DFT results

Ru9Be3O4 (P3m1) / r2SCAN, harmonic / band-edge frequency ratio f$_{upper}$/f$_{lower}$ of the first phononic bandgap calculated with r2SCAN (1 if no gap exists): 1 / r2SCAN-calculated energy of zero-point motion: 68.8 meV/atom / phonon entropy at 298 K calculated with r2SCAN: 306 J/(mol K)
triclinic Cr$_{6}$O$_{11}$ (chromium oxide) (P-1), element: O / r2SCAN, harmonic / band-edge frequency ratio f$_{upper}$/f$_{lower}$ of the first phononic bandgap calculated with r2SCAN (1 if no gap exists): 1 / r2SCAN-calculated energy of zero-point motion: 76.8 meV/atom / phonon entropy at 298 K calculated with r2SCAN: 235 J/(mol K) / oxygen phonon band centre ω$_{av}$ (r2SCAN): 468 cm-1 / mean force constant of O (r2SCAN): 222 N/m / square root of the one-axis MSD of oxygen atoms at 0 K calculated with the r²SCAN functional: 0.0506 Å
tetragonal niobium tetrafluoride (NbF4) (I4/mmm) / harmonic phonons (r2SCAN+rVV10, with PBEsol+U's Born charges) / band-edge frequency ratio f$_{upper}$/f$_{lower}$ of the first phononic bandgap calculated with r2SCAN (1 if no gap exists): 1.5 / r2SCAN-calculated energy of zero-point motion: 52.8 meV/atom / phonon entropy at 298 K calculated with r2SCAN: 129.5 J/(mol K) / C$_{v}$ (r2SCAN, harmonic, T = 298 K): 103.0 J/(mol K)
triclinic Ga$_{7}$Al$_{8}$BiSb$_{16}$ (gallium aluminum bismuth antimonide) (P1) / r2SCAN, harmonic / band-edge frequency ratio f$_{upper}$/f$_{lower}$ of the first phononic bandgap calculated with r2SCAN (1 if no gap exists): 1.2 / r2SCAN-calculated energy of zero-point motion: 30.8 meV/atom / phonon entropy at 298 K calculated with r2SCAN: 1165 J/(mol K)
tetragonal Ba$_{3}$Ta$_{2}$O$_{7}$ (barium tantalum oxide) (I4/mmm) / r2SCAN, harmonic / band-edge frequency ratio f$_{upper}$/f$_{lower}$ of the first phononic bandgap calculated with r2SCAN (1 if no gap exists): 1.11 / r2SCAN-calculated energy of zero-point motion: 52.6 meV/atom / phonon entropy at 298 K calculated with r2SCAN: 298 J/(mol K)
orthorhombic WCo$_{2}$B$_{4}$ (tungsten cobalt boride) (Immm) / r2SCAN, harmonic / band-edge frequency ratio f$_{upper}$/f$_{lower}$ of the first phononic bandgap calculated with r2SCAN (1 if no gap exists): 1.2 / r2SCAN-calculated energy of zero-point motion: 81.9 meV/atom / phonon entropy at 298 K calculated with r2SCAN: 105.0 J/(mol K)
orthorhombic NbGaSi (niobium gallium silicide) (Cmcm) / r2SCAN, harmonic / band-edge frequency ratio f$_{upper}$/f$_{lower}$ of the first phononic bandgap calculated with r2SCAN (1 if no gap exists): 1 / r2SCAN-calculated energy of zero-point motion: 42.9 meV/atom / phonon entropy at 298 K calculated with r2SCAN: 77.4 J/(mol K)
orthorhombic ZrTa$_{2}$B$_{4}$ (zirconium tantalum boride) (Immm) / r2SCAN, harmonic / band-edge frequency ratio f$_{upper}$/f$_{lower}$ of the first phononic bandgap calculated with r2SCAN (1 if no gap exists): 1.5 / r2SCAN-calculated energy of zero-point motion: 78.4 meV/atom / phonon entropy at 298 K calculated with r2SCAN: 109.9 J/(mol K)
tetragonal LaBi$_{2}$O$_{4}$I (P4/mmm) / r2SCAN, harmonic / band-edge frequency ratio f$_{upper}$/f$_{lower}$ of the first phononic bandgap calculated with r2SCAN (1 if no gap exists): 1 / r2SCAN-calculated energy of zero-point motion: 42.6 meV/atom / phonon entropy at 298 K calculated with r2SCAN: 244.8 J/(mol K)
tetragonal Ti-Ag-Al compound Ti$_{7}$AgAl$_{24}$ (P4/mmm) / r2SCAN, harmonic / band-edge frequency ratio f$_{upper}$/f$_{lower}$ of the first phononic bandgap calculated with r2SCAN (1 if no gap exists): 1 / r2SCAN-calculated energy of zero-point motion: 47.4 meV/atom / phonon entropy at 298 K calculated with r2SCAN: 733 J/(mol K)
LaNi (Cmcm) / r2SCAN, harmonic / band-edge frequency ratio f$_{upper}$/f$_{lower}$ of the first phononic bandgap calculated with r2SCAN (1 if no gap exists): 1 / r2SCAN-calculated energy of zero-point motion: 16.4 meV/atom / phonon entropy at 298 K calculated with r2SCAN: 97.2 J/(mol K)
orthorhombic Pa-Os compound PaOs$_{2}$ (C222$_{1}$) / r2SCAN, harmonic / band-edge frequency ratio f$_{upper}$/f$_{lower}$ of the first phononic bandgap calculated with r2SCAN (1 if no gap exists): 1 / r2SCAN-calculated energy of zero-point motion: 20.0 meV/atom / phonon entropy at 298 K calculated with r2SCAN: 132.3 J/(mol K)
trigonal ZrTa$_{2}$C$_{3}$ (zirconium tantalum carbide) (P-3m1) / r2SCAN, harmonic / band-edge frequency ratio f$_{upper}$/f$_{lower}$ of the first phononic bandgap calculated with r2SCAN (1 if no gap exists): 1.8 / r2SCAN-calculated energy of zero-point motion: 69.6 meV/atom / phonon entropy at 298 K calculated with r2SCAN: 117.0 J/(mol K)
orthorhombic tungsten monoboride (WB) (Pnma) / r2SCAN, harmonic / band-edge frequency ratio f$_{upper}$/f$_{lower}$ of the first phononic bandgap calculated with r2SCAN (1 if no gap exists): 2.28 / r2SCAN-calculated energy of zero-point motion: 67.6 meV/atom / phonon entropy at 298 K calculated with r2SCAN: 42.2 J/(mol K); vs experiment: WB (tetragonal, I41/amd): standard entropy 33.1 J/(mol K) (298 K)
cubic Sr$_{16}$ZrGe$_{15}$O$_{48}$ (Fm-3m) / r2SCAN, harmonic / band-edge frequency ratio f$_{upper}$/f$_{lower}$ of the first phononic bandgap calculated with r2SCAN (1 if no gap exists): 1.05 / r2SCAN-calculated energy of zero-point motion: 61.5 meV/atom / phonon entropy at 298 K calculated with r2SCAN: 1624 J/(mol K)
rock-salt tin arsenide (SnAs) (Fm-3m) / r2SCAN, harmonic / band-edge frequency ratio f$_{upper}$/f$_{lower}$ of the first phononic bandgap calculated with r2SCAN (1 if no gap exists): 1 / r2SCAN-calculated energy of zero-point motion: 20.4 meV/atom / phonon entropy at 298 K calculated with r2SCAN: 84.8 J/(mol K)
SnGe5Si4 (I-4) / r2SCAN, harmonic / band-edge frequency ratio f$_{upper}$/f$_{lower}$ of the first phononic bandgap calculated with r2SCAN (1 if no gap exists): 1.42 / r2SCAN-calculated energy of zero-point motion: 44.6 meV/atom / phonon entropy at 298 K calculated with r2SCAN: 271 J/(mol K)
B2 PdBe / r2SCAN, harmonic / band-edge frequency ratio f$_{upper}$/f$_{lower}$ of the first phononic bandgap calculated with r2SCAN (1 if no gap exists): 1.67 / r2SCAN-calculated energy of zero-point motion: 49.5 meV/atom / phonon entropy at 298 K calculated with r2SCAN: 48.6 J/(mol K)
tetragonal LaY$_{2}$H$_{6}$ (lanthanum yttrium hydride) (I4/mmm) / r2SCAN, harmonic / band-edge frequency ratio f$_{upper}$/f$_{lower}$ of the first phononic bandgap calculated with r2SCAN (1 if no gap exists): 4.16 / r2SCAN-calculated energy of zero-point motion: 128.3 meV/atom / phonon entropy at 298 K calculated with r2SCAN: 123.3 J/(mol K)
orthorhombic MgSnO$_{2}$F$_{2}$ (Pmma), element: Sn / r2SCAN, harmonic / band-edge frequency ratio f$_{upper}$/f$_{lower}$ of the first phononic bandgap calculated with r2SCAN (1 if no gap exists): 1 / r2SCAN-calculated energy of zero-point motion: 65.0 meV/atom / phonon entropy at 298 K calculated with r2SCAN: 111.6 J/(mol K) / tin phonon band centre ω$_{av}$ (r2SCAN): 219 cm-1 / mean force constant of Sn (r2SCAN): 450 N/m
Ca2Ga2S5 (Pbca) / r2SCAN, harmonic / band-edge frequency ratio f$_{upper}$/f$_{lower}$ of the first phononic bandgap calculated with r2SCAN (1 if no gap exists): 1.06 / r2SCAN-calculated energy of zero-point motion: 38.7 meV/atom / phonon entropy at 298 K calculated with r2SCAN: 268.2 J/(mol K)
hexagonal Sc-Sn compound Sc$_{2}$Sn (P6$_{3}$/mmc) / r2SCAN, harmonic / band-edge frequency ratio f$_{upper}$/f$_{lower}$ of the first phononic bandgap calculated with r2SCAN (1 if no gap exists): 1 / r2SCAN-calculated energy of zero-point motion: 29.2 meV/atom / phonon entropy at 298 K calculated with r2SCAN: 103.2 J/(mol K)
monoclinic Y$_{5}$TaN$_{6}$ (yttrium tantalum nitride) (C2/m) / r2SCAN, harmonic / band-edge frequency ratio f$_{upper}$/f$_{lower}$ of the first phononic bandgap calculated with r2SCAN (1 if no gap exists): 1.09 / r2SCAN-calculated energy of zero-point motion: 57.3 meV/atom / phonon entropy at 298 K calculated with r2SCAN: 252 J/(mol K)
ZrNiSi2 (Cmcm) / r2SCAN, harmonic / band-edge frequency ratio f$_{upper}$/f$_{lower}$ of the first phononic bandgap calculated with r2SCAN (1 if no gap exists): 1.15 / r2SCAN-calculated energy of zero-point motion: 48.5 meV/atom / phonon entropy at 298 K calculated with r2SCAN: 95.6 J/(mol K)
hexagonal Li-Ac-Pd compound Li$_{2}$AcPd$_{3}$ (P6/mmm) / r2SCAN, harmonic / band-edge frequency ratio f$_{upper}$/f$_{lower}$ of the first phononic bandgap calculated with r2SCAN (1 if no gap exists): 1.84 / r2SCAN-calculated energy of zero-point motion: 35.5 meV/atom / phonon entropy at 298 K calculated with r2SCAN: 221.4 J/(mol K)
orthorhombic Sc$_{4}$Si$_{3}$Se (Cmcm) / r2SCAN, harmonic / band-edge frequency ratio f$_{upper}$/f$_{lower}$ of the first phononic bandgap calculated with r2SCAN (1 if no gap exists): 1 / r2SCAN-calculated energy of zero-point motion: 43.5 meV/atom / phonon entropy at 298 K calculated with r2SCAN: 200.0 J/(mol K)
orthorhombic magnesium metaborate (MgB2O4) (Pbcn) / r2SCAN, harmonic / band-edge frequency ratio f$_{upper}$/f$_{lower}$ of the first phononic bandgap calculated with r2SCAN (1 if no gap exists): 1.06 / r2SCAN-calculated energy of zero-point motion: 114.4 meV/atom / phonon entropy at 298 K calculated with r2SCAN: 91.0 J/(mol K)
tetragonal CaCdZn$_{2}$Se$_{4}$ (calcium cadmium zinc selenide) (I-42m) / r2SCAN+rVV10, harmonic / band-edge frequency ratio f$_{upper}$/f$_{lower}$ of the first phononic bandgap calculated with r2SCAN (1 if no gap exists): 1.04 / r2SCAN-calculated energy of zero-point motion: 26.4 meV/atom / phonon entropy at 298 K calculated with r2SCAN: 314.4 J/(mol K)
Li2CaSiO4 (I-42m) / r2SCAN+rVV10, harmonic / band-edge frequency ratio f$_{upper}$/f$_{lower}$ of the first phononic bandgap calculated with r2SCAN (1 if no gap exists): 1.3 / r2SCAN-calculated energy of zero-point motion: 83.9 meV/atom / phonon entropy at 298 K calculated with r2SCAN: 115.2 J/(mol K)
MnGa2S4 (I-4) / harmonic phonons (r2SCAN, with PBEsol+U's Born charges) / band-edge frequency ratio f$_{upper}$/f$_{lower}$ of the first phononic bandgap calculated with r2SCAN (1 if no gap exists): 1.17 / r2SCAN-calculated energy of zero-point motion: 41.5 meV/atom / phonon entropy at 298 K calculated with r2SCAN: 200.9 J/(mol K) / C$_{v}$ (r2SCAN, harmonic, T = 298 K): 155.4 J/(mol K)
orthorhombic calcium orthostannate (Ca2SnO4) (Pbam) / r2SCAN, harmonic / band-edge frequency ratio f$_{upper}$/f$_{lower}$ of the first phononic bandgap calculated with r2SCAN (1 if no gap exists): 1 / r2SCAN-calculated energy of zero-point motion: 62.0 meV/atom / phonon entropy at 298 K calculated with r2SCAN: 131.6 J/(mol K); vs experiment: standard entropy 128.3 J/(mol K) (298 K)
rhombohedral BiMg$_{16}$Si$_{7}$O$_{31}$F (R3m) / r2SCAN, harmonic / band-edge frequency ratio f$_{upper}$/f$_{lower}$ of the first phononic bandgap calculated with r2SCAN (1 if no gap exists): 1.08 / r2SCAN-calculated energy of zero-point motion: 85.0 meV/atom / phonon entropy at 298 K calculated with r2SCAN: 734 J/(mol K)